{"compound": "monoclinic BaSnO2", "space_group": "Cc, monoclinic", "method": "HSE06 with spin-orbit coupling where it matters, averaged at 300 K, over all directions", "HSE06 mean hole effective mass mh* [m_0]": 0.68}
{"compound": "monoclinic Sn3WO6", "space_group": "C2/c, monoclinic", "system": "carriers: holes", "method": "HSE06 with spin-orbit coupling where it matters, averaged at 300 K, over all directions", "HSE06 mean hole effective mass mh* [m_0]": 1.87}
{"compound": "Ag2CdSnTe4", "space_group": "I-42m", "method": "HSE06 with spin-orbit coupling where it matters, averaged at 300 K, over all directions", "HSE06 mean hole effective mass mh* [m_0]": 0.45}